Q: What does SevenNet-0 (machine-learned potential) give for BaSrSbI in R3m?
A: The unit cell volume (hexagonal axes, 12 atoms) is 521.5 Å³.